crystal; space group; case; method; strain energy [meV/atom]; tension-positive uniaxial stress [GPa]
ilmenite-type ZnSnO3; R-3; +1.2% uniaxial strain along [0001]; WC; 0.834; 1.929